Simulation summary

Compound	Symmetry	Theory	ΔEf [eV per atom]
MoCu2	I4/mmm	vdW-DF-C09	0.2